Computed values

r²SCAN predicts that La4Pd10In21 [C2/m] has a second-order elastic constant C46 of -2.3 GPa.
r²SCAN gives Rh4Ir5Pt [C2/m, No. 12] a second-order elastic constant C46 of -17.2 GPa.
r²SCAN+rVV10 gives K2EuGeSe5 [P21/c, No. 14] a second-order elastic constant C11 of 55.1 GPa, a second-order elastic constant C12 of 13.3 GPa, a second-order elastic constant C13 of 23.6 GPa, a second-order elastic constant C22 of 52.8 GPa, a second-order elastic constant C23 of 13.7 GPa and a second-order elastic constant C33 of 48.2 GPa.
r²SCAN predicts that Sc6RhSn2 [P-62m] has a second-order elastic constant C11 of 121 GPa, a second-order elastic constant C12 of 57.2 GPa, a second-order elastic constant C13 of 65.9 GPa, a second-order elastic constant C33 of 91.6 GPa and a second-order elastic constant C44 of 53.7 GPa.
r²SCAN gives hexagonal Li2O2 [P63/mmc, No. 194] a second-order elastic constant C11 of 181 GPa, a second-order elastic constant C12 of 60.0 GPa, a second-order elastic constant C13 of 13.4 GPa, a second-order elastic constant C33 of 196 GPa and a second-order elastic constant C44 of 41.4 GPa.
r²SCAN+rVV10 predicts that BaSiAs3 [P1] has a second-order elastic constant C11 of 80.8 GPa, a second-order elastic constant C12 of 20.4 GPa, a second-order elastic constant C13 of 7.8 GPa, a second-order elastic constant C22 of 71.6 GPa, a second-order elastic constant C23 of 19.6 GPa and a second-order elastic constant C33 of 50.7 GPa.
r²SCAN gives TiRuRhPt [Pmmm, No. 47] a second-order elastic constant C11 of 386 GPa, a second-order elastic constant C12 of 220 GPa, a second-order elastic constant C13 of 190 GPa, a second-order elastic constant C22 of 396 GPa, a second-order elastic constant C23 of 180 GPa and a second-order elastic constant C33 of 420 GPa.
r²SCAN predicts that La5Co2Ag [I4/mcm, No. 140] has a second-order elastic constant C11 of 43.7 GPa, a second-order elastic constant C12 of 42.0 GPa, a second-order elastic constant C13 of 30.9 GPa, a second-order elastic constant C33 of 43.9 GPa, a second-order elastic constant C44 of 8.1 GPa and a second-order elastic constant C66 of 14.1 GPa.
r²SCAN predicts that Na10SrSn12 [I-43m, No. 217] has a second-order elastic constant C11 of 34.1 GPa, a second-order elastic constant C12 of 17.7 GPa and a second-order elastic constant C44 of 16.2 GPa.
r²SCAN predicts that Pd6AlBi [P4/mmm] has a second-order elastic constant C11 of 213 GPa, a second-order elastic constant C12 of 136 GPa, a second-order elastic constant C13 of 133 GPa, a second-order elastic constant C33 of 213 GPa, a second-order elastic constant C44 of 65.8 GPa and a second-order elastic constant C66 of 66.5 GPa.
r²SCAN+U predicts that In2CrF6 [P-1, No. 2] has a second-order elastic constant C11 of 86.1 GPa, a second-order elastic constant C12 of 37.7 GPa, a second-order elastic constant C13 of 41.7 GPa, a second-order elastic constant C22 of 52.8 GPa, a second-order elastic constant C23 of 33.0 GPa and a second-order elastic constant C33 of 131 GPa.
r²SCAN+rVV10 predicts that CaN2F2 [C2/m, No. 12] (remark: elastically unstable) has a second-order elastic constant C11 of 76.9 GPa, a second-order elastic constant C12 of 22.3 GPa, a second-order elastic constant C13 of 5.5 GPa, a second-order elastic constant C22 of 75.0 GPa, a second-order elastic constant C23 of 9.0 GPa and a second-order elastic constant C33 of 12.5 GPa.
r²SCAN gives LaFe2P2 [I4/mmm, No. 139] a second-order elastic constant C11 of 191 GPa, a second-order elastic constant C12 of 55.2 GPa, a second-order elastic constant C13 of 67.2 GPa, a second-order elastic constant C33 of 119 GPa, a second-order elastic constant C44 of 53.4 GPa and a second-order elastic constant C66 of 78.7 GPa.
r²SCAN predicts that Rh2Zn [Cm, No. 8] has a second-order elastic constant C44 of 89.5 GPa, a second-order elastic constant C55 of 85.1 GPa, a second-order elastic constant C66 of 80.3 GPa, a second-order elastic constant C15 of -29.7 GPa, a second-order elastic constant C25 of 2.6 GPa and a second-order elastic constant C35 of 10.4 GPa.
r²SCAN+rVV10 predicts that ordered CdSe0.2S0.8 [R3m, No. 160] has a second-order elastic constant C11 of 87.7 GPa, a second-order elastic constant C12 of 50.1 GPa, a second-order elastic constant C13 of 44.9 GPa, a second-order elastic constant C33 of 93.4 GPa, a second-order elastic constant C44 of 13.4 GPa and a second-order elastic constant C14 of -7.3 GPa.
r²SCAN gives Pd5Sn [Cmme, No. 67] a second-order elastic constant C11 of 248 GPa, a second-order elastic constant C12 of 154 GPa, a second-order elastic constant C13 of 122 GPa, a second-order elastic constant C22 of 209 GPa, a second-order elastic constant C23 of 164 GPa and a second-order elastic constant C33 of 226 GPa.
r²SCAN gives MgZrNi [Cmcm, No. 63] a second-order elastic constant C44 of 74.9 GPa, a second-order elastic constant C55 of 67.4 GPa and a second-order elastic constant C66 of 20.3 GPa.
r²SCAN gives Li23Sr6 [Fm-3m, No. 225] a second-order elastic constant C11 of 19.4 GPa, a second-order elastic constant C12 of 10.2 GPa and a second-order elastic constant C44 of 8.1 GPa.
r²SCAN gives LaZn3 [Cmcm, No. 63] a second-order elastic constant C44 of 25.2 GPa, a second-order elastic constant C55 of 17.4 GPa and a second-order elastic constant C66 of 22.6 GPa.
r²SCAN+rVV10 and r²SCAN gives Ba2TmInSe5 [Cmc21, No. 36] a second-order elastic constant C44 of 20.7 GPa, a second-order elastic constant C55 of 34.1 GPa and a second-order elastic constant C66 of 26.2 GPa.
r²SCAN predicts that CaZrPt2 [P4/mmm, No. 123] has a second-order elastic constant C11 of 167 GPa, a second-order elastic constant C12 of 89.4 GPa, a second-order elastic constant C13 of 64.0 GPa, a second-order elastic constant C33 of 151 GPa, a second-order elastic constant C44 of 33.2 GPa and a second-order elastic constant C66 of 49.0 GPa.
r²SCAN predicts that NdRh3C [Pm-3m, No. 221] has a second-order elastic constant C11 of 293 GPa, a second-order elastic constant C12 of 157 GPa and a second-order elastic constant C44 of 72.3 GPa.
r²SCAN predicts that Ca4ZrTi3Ge4O20 [P-1, No. 2] has a second-order elastic constant C45 of -1.5 GPa, a second-order elastic constant C46 of -13.0 GPa and a second-order elastic constant C56 of 14.6 GPa.
r²SCAN predicts that Mg6IrGa2 [P-62m, No. 189] has a second-order elastic constant C11 of 125 GPa, a second-order elastic constant C12 of 36.1 GPa, a second-order elastic constant C13 of 34.2 GPa, a second-order elastic constant C33 of 97.6 GPa and a second-order elastic constant C44 of 36.3 GPa.